We ran rVV10 on CdI2-type ZrTe2 and found that its unit cell volume (3 atoms) is 93.99 Å³.
When CsAg3Cl4 (Cmmm, #65) is calculated with r²SCAN+rVV10, the unit cell volume is 451.7 Å³ and the number of formula units Z is 2.
We ran r²SCAN on La2Al3SiH2 (Imm2, #44) and found that its unit cell volume (Z = 2) is 288.3 Å³.
We ran r²SCAN on Li2BaCaAs2 (P-3m1, #164) and found that its unit cell volume (6 atoms) is 141.7 Å³.
When MnFeNi2 (Pmm2, #25) is calculated with GGA-PBEsol, the unit cell volume is 127.6 Å³ and the number of atoms in the cell is 12.
When Ta2WC3 (P63/mmc, #194) is calculated with r²SCAN, the unit cell volume is 129.7 Å³ and the number of atoms in the cell is 12.
When CrAg3Te4 (P-43m, #215) is calculated with GGA-PBEsol, the unit cell volume (8 atoms) is 252.9 Å³.
We ran r²SCAN on YNi2 (P6/mmm, #191) and found that its unit cell volume is 51.21 Å³ and its number of formula units Z is 1.
We ran r²SCAN on CuZn14Ga4Al5V8N32 (P1) and found that its unit cell volume (Z = 1) is 720.6 Å³ and its volume per atom is 11.26 Å³.
When Bi12In19IrO48 (P-1, #2) is calculated with r²SCANh, the unit cell volume is 1174 Å³ and the number of formula units Z is 1.
We ran PET-OMAD-S (machine-learned potential) on Lu2ScIn9 (P-3m1, #164) and found that its unit cell volume is 273.9 Å³ and its number of atoms in the cell is 12.
When Cu2Fe2Br7 (C2/c, #15) is calculated with r²SCAN+U+rVV10, the unit cell volume is 1280 Å³, the number of formula units Z is 4 and the volume per atom is 29.10 Å³.
We ran GGA-PBEsol on ZrAuGa (P63mc, #186) and found that its unit cell volume (6 atoms) is 108.6 Å³.
We ran PET-MAD-S 1.6 (machine-learned potential) on HfTaNb (I4mm, #107) and found that its unit cell volume is 117.0 Å³, its number of atoms in the cell is 6 and its volume per atom is 19.51 Å³.
When Ca2Rh3Cu2B4 (Fmmm, #69) is calculated with r²SCAN, the unit cell volume is 583.0 Å³ and the number of atoms in the cell is 44.
We ran r²SCAN on ScPtCo4 (F-43m, #216) and found that its unit cell volume (24 atoms) is 310.5 Å³ and its volume per atom is 12.94 Å³.
We ran r²SCAN on RbO3 (P21, #4) and found that its unit cell volume (Z = 2) is 140.7 Å³ and its volume per atom is 17.59 Å³.
We ran r²SCAN+rVV10 on RbRaNbS4 (P21/m, #11) and found that its unit cell volume (14 atoms) is 440.3 Å³.
We ran r²SCAN on MgMn3Te6 (P-31c, #163) and found that its unit cell volume (Z = 2) is 548.8 Å³.
When BaSe (Pm-3m) is calculated with r²SCAN, the unit cell volume is 62.95 Å³ and the number of formula units Z is 1.
When orthorhombic I is calculated with B3LYP (remark: it relaxed far from the starting structure), the unit cell volume (8 atoms) is 764.6 Å³.
We ran GGA-PBEsol on cubic perovskite CsCaBr3 (Pm-3m) and found that its unit cell volume is 179.9 Å³, its number of formula units Z is 1 and its volume per atom is 35.98 Å³.
When W2GeSi3 (Amm2) is calculated with GGA-PBE, the unit cell volume (12 atoms) is 169.6 Å³.
We ran r²SCAN+rVV10 on NbNi4Ga (P-1, #2) and found that its unit cell volume is 72.33 Å³ and its number of formula units Z is 1.